Simulation summary

When Ca₂Mg₂As₃ (calcium magnesium arsenide) (space group C2/m) is calculated with DFT (r2SCAN), the average Bader volume of Ca is 14.6 Å³, the average Bader volume of Mg is 6.7 Å³ and the average Bader volume of As is 41.0 Å³.